LaAu2AgAl2 (P-3m1)
functional: GGA-PBEsol
lowest zone-centre optic mode frequency (negative when imaginary): 67.51 cm⁻¹
ρph(300 K) in the ab plane: 18.31 micro-ohm cm
phonon-limited resistivity along the c axis at room temperature: 58.64 micro-ohm cm
dimensionless electron–phonon coupling λel-ph: 0.564
electronic mean free path at room temperature: 6.527 nm

SrNiF6 (R-3), on the lattice of CaNiF6
functional: PBEsol+U
lowest zone-centre optic mode frequency (negative when imaginary): 105.0 cm⁻¹
average electronic part of the relative permittivity: 2.942
directionally averaged long-wavelength refractive index: 1.715

TiTaCu (P4/nmm)
functional: r²SCAN
lowest zone-centre optic mode frequency (negative when imaginary): 101.8 cm⁻¹

AgZn2Ga (R3m), +1.12% shear strain between [1-100] and [11-20]
functional: r²SCAN
lowest zone-centre optic mode frequency (negative when imaginary): 55.11 cm⁻¹

Sn3P4 (P-43m)
functional: PET-OMat-S (machine-learned potential)
lowest zone-centre optic mode frequency (negative when imaginary): 79.43 cm⁻¹

Ta6NiPt3 (Amm2), -1.5% biaxial strain in the (100) plane
functional: EAM (force field)
lowest zone-centre optic mode frequency (negative when imaginary): 38.32 cm⁻¹

AsPO2F6 (P-1), at 4 GPa
functional: PET-OMAD-S+D3(BJ) (machine-learned potential)
lowest zone-centre optic mode frequency (negative when imaginary): 55.51 cm⁻¹

YSc2AlN4 (Pmmm)
functional: PET-OMAD-S (machine-learned potential)
lowest zone-centre optic mode frequency (negative when imaginary): -137.9 cm⁻¹

SrNiAuZn2 (Cmcm)
functional: r²SCAN
lowest zone-centre optic mode frequency (negative when imaginary): 51.44 cm⁻¹

MgTaCu2 (P4/mmm), on the lattice of MgTaRu2
functional: MACE-MPA-0 (machine-learned potential)
lowest zone-centre optic mode frequency (negative when imaginary): 112.2 cm⁻¹

Ti2NbSi2 (P4/mbm)
functional: WC
lowest zone-centre optic mode frequency (negative when imaginary): 118.7 cm⁻¹

AlBNAs (Pmm2)
functional: PET-MAD-S 1.6 (machine-learned potential)
lowest zone-centre optic mode frequency (negative when imaginary): 189.0 cm⁻¹

SnPbGe3Si3 (Pm), -0.8% biaxial strain in the (001) plane
functional: SevenNet-0 (machine-learned potential)
lowest zone-centre optic mode frequency (negative when imaginary): 37.85 cm⁻¹

CdZn3Se2Te2 (R3m), +1.5% uniaxial strain along [11-20]
functional: PET-OMat-S (machine-learned potential)
lowest zone-centre optic mode frequency (negative when imaginary): 27.77 cm⁻¹

Fe6SnSi (P4/mmm)
functional: r²SCAN
remark: doubtful: it relaxed to a cell whose proportions differ from the given one's by over 8%
lowest zone-centre optic mode frequency (negative when imaginary): 113.4 cm⁻¹

Ni2AuSn2 (P3m1)
functional: MACE-MPA-0 (machine-learned potential)
lowest zone-centre optic mode frequency (negative when imaginary): 69.01 cm⁻¹

In4AlAsP4 (R3m)
functional: r²SCAN
lowest zone-centre optic mode frequency (negative when imaginary): 37.71 cm⁻¹
average κL at room temperature: 23.04 W/(m·K)
κL (⊥ c, 300 K): 26.47 W/(m·K)
isotopically pure lattice thermal conductivity κ_pure at room temperature, averaged over x, y and z: 23.10 W/(m·K)

Ir6Zn3Al2Ga (Immm)
functional: GGA-PBEsol
lowest zone-centre optic mode frequency (negative when imaginary): 81.57 cm⁻¹

TiCoGe2 (P4/nmm)
functional: PET-OMat-S (machine-learned potential)
lowest zone-centre optic mode frequency (negative when imaginary): 80.63 cm⁻¹

Rb3CuI2 (Immm)
functional: SG4
lowest zone-centre optic mode frequency (negative when imaginary): 34.44 cm⁻¹

SrMgS2 (P4/mmm)
functional: PET-OMAD-S (machine-learned potential)
lowest zone-centre optic mode frequency (negative when imaginary): -81.06 cm⁻¹

HgZn3SeTe3 (R3m)
functional: r²SCAN
lowest zone-centre optic mode frequency (negative when imaginary): 21.22 cm⁻¹

NaRbBi2O4 (C2)
functional: SevenNet-0 (machine-learned potential)
lowest zone-centre optic mode frequency (negative when imaginary): 54.88 cm⁻¹

InGa5Te3Se3 (Cm), +2% uniaxial strain along [010]
functional: rVV10
lowest zone-centre optic mode frequency (negative when imaginary): 40.47 cm⁻¹

Ba6Bi3IBr2 (C2/m)
functional: r²SCAN
lowest zone-centre optic mode frequency (negative when imaginary): 38.05 cm⁻¹

Ti2Rh (I4/mmm), +1% biaxial strain in the (100) plane
functional: PET-MAD-S 1.6 (machine-learned potential)
lowest zone-centre optic mode frequency (negative when imaginary): 179.1 cm⁻¹

La6UO12 (R-3)
functional: r²SCAN
lowest zone-centre optic mode frequency (negative when imaginary): 89.99 cm⁻¹
average electronic part of the relative permittivity: 4.287
directionally averaged long-wavelength refractive index: 2.071
optical birefringence (extraordinary minus ordinary): -0.059

BaBi2O6 (P-31m)
functional: PET-OMat-S (machine-learned potential)
lowest zone-centre optic mode frequency (negative when imaginary): 77.99 cm⁻¹
average κL at room temperature: 3.466 W/(m·K)
κL (⊥ c, 300 K): 4.032 W/(m·K)
κph ∥ c at room temperature: 2.334 W/(m·K)
isotopically pure lattice thermal conductivity κ_pure at room temperature, averaged over x, y and z: 3.474 W/(m·K)

BaCaPd2O6 (Amm2)
functional: HSE
lowest zone-centre optic mode frequency (negative when imaginary): 100.4 cm⁻¹

Nb2GaSb3 (P-4m2)
functional: PET-OMAD-S (machine-learned potential)
lowest zone-centre optic mode frequency (negative when imaginary): 94.77 cm⁻¹

Mg2ScCu (I4/mmm)
functional: HSE
lowest zone-centre optic mode frequency (negative when imaginary): 67.98 cm⁻¹

RuAgBi2O6 (R3)
functional: GGA-PBEsol
lowest zone-centre optic mode frequency (negative when imaginary): 33.16 cm⁻¹